DFT results

| Formula | Space group | System | Method | Remark | Result |
|---|---|---|---|---|---|
| Cr5Mo3 | Cmmm, no. 65 | - | DFT-r2SCAN | - | magnetisation 0.042 T; spin polarisation at Fermi level -4 % |
| FeIn2O4 | I41/amd | - | r2SCAN+U | - | field gradient Vzz (O) 1.76 ×10²¹ V/m²; field gradient's asymmetry (O) 0.52; quadrupole coupling size (O) 1.09 MHz; highest NQR line (O) 0.312 MHz |
| ErCuW2O8 | P2/c | - | DFT-r2SCAN | - | nearest neighbours (W–O) 1.79 Å; nearest neighbours (Cu–O) 2.03 Å; nearest neighbours (Er–O) 2.19 Å |
| Cu2CaF11 | I4/mcm, no. 140 | - | DFT-r2SCAN | - | formation energy -1.7 eV per atom |
| V3MgO8 | P2_1/c, no. 14 | - | r2SCAN+U | - | hole mass (at 2° from c) 16 m_e |
| La2SiO4Te | Pbcm, no. 57 | temperature: 300 K | DFT-r2SCAN | - | frequency below which heat is carried (50%) 56 cm-1; frequency below which heat is carried (90%) 193 cm-1 |
| V3O7P | R3m, no. 160 | - | r2SCAN+U | - | volume 12 Å³ per atom |
| CuAuCs4As2 | C2/m, no. 12 | uniaxial [100] strain of -0.75% | DFT-r2SCAN | - | lowest optical phonon at the zone centre (negative if imaginary) 33.79 cm⁻¹; mean electronic relative permittivity 6.314; long-wavelength refractive index (mean over directions) 2.513 |
| AuTiZr2 | P4/mmm, no. 123 | ε_biax = +0.8% in the (100) plane | r2SCAN-L | doubtful | mean Fermi velocity 2.403 10⁵ m/s |
| RbKPdH2 | I4mm | - | DFT-r2SCAN | - | nearest neighbours (Pd–H) 1.68 Å; nearest neighbours (Rb–H) 2.86 Å; nearest neighbours (K–H) 2.92 Å |
| TiMgCu2Se4 | I-42m, no. 121 | holes | HSE06 + SOC | - | highest power factor over relaxation time (300 K) 22 ×10¹⁰ W/(m K² s); highest power factor over relaxation time (600 K) 48 ×10¹⁰ W/(m K² s); highest power factor over relaxation time (900 K) 62 ×10¹⁰ W/(m K² s) |
| RbAuS2 | P4/mbm | - | HSE12s | doubtful | hole mass (harmonic mean over directions) 1.028 m_e |
| Ca2As2Te | I4/mmm, no. 139 | - | r2SCAN+rVV10 | - | field gradient Vzz (Ca) -0.24 ×10²¹ V/m²; field gradient's asymmetry (Ca) 0.00; quadrupole coupling size (Ca) 0.232 MHz; highest NQR line (Ca) 0.050 MHz; field gradient Vzz (As) -34.1 ×10²¹ V/m²; field gradient's asymmetry (As) 0.00 |
| Ti4TaRh3 | P4/mmm | - | DFT-r2SCAN | elastically unstable | density 9.20 g/cm³ |
| KCaBr3 | R-3 | (11-20) surface, 7.6 Å film | DFT-r2SCAN | - | calculated band gap 5.0 eV |
| Fe3PS6 | Cm, no. 8 | - | r2SCAN+rVV10 | - | formation energy -0.4 eV per atom |
| RhCoTi2Li2Si2 | P-4m2, no. 115 | - | DFT-r2SCAN | - | distance to the next valence band 0.09 eV |
| U2NiO6 | P321, no. 150 | temperature: 600 K | r2SCAN+U | - | median free path (heat carriers) 26 nm; median speed (heat carriers) 2.3 km/s; median lifetime (heat carriers) 9.5 ps |
| YNb3Fe8 | P3m1 | - | DFT-r2SCAN | - | magnetic moment 1.4 μB per atom |
| TiZrC | Pmmn, no. 59 | - | DFT-r2SCAN | - | density 5.47 g/cm³; energy above competing phases 112 meV/atom; cohesive energy 6.63 eV/atom; states at Fermi level 0.35 per eV per atom |
| GaBa2Sb2 | C2/m, no. 12 | - | r2SCAN+rVV10 | - | electrons per atom (filled shells, Ba 5p) 6.0; band centre from the Fermi level (filled shells, Ba 5p) -13.88 eV; electrons per atom (filled shells, Ga 4s) 1.3; band centre from the Fermi level (filled shells, Ga 4s) -6.72 eV; electrons per atom (filled shells, Ga 4p) 2.4; electrons per atom (filled shells, Sb 5s) 1.7 |
| Bi2Pt3Se2 | I2_13, no. 199 | - | DFT-r2SCAN | - | mean Bader charge (Pt) -0.41 e; mean Bader charge (Bi) 0.83 e; mean Bader charge (Se) -0.22 e |
| Pd2SbTe3 | P-3m1, no. 164 | - | DFT-r2SCAN | - | permittivity at 633 nm (ε1) -16; permittivity at 633 nm (ε2) 21 |
| CrFe5Al4 | P4/mmm | - | DFT-r2SCAN | doubtful: the cell isn't fully relaxed | density of states within about 0.2 eV of the Fermi level 0.700 states/eV per atom; spin polarisation near the Fermi level 0.74 %; largest spin moment on one atom 2.442 μB; orbital moment of the most magnetic element 0.033 μB |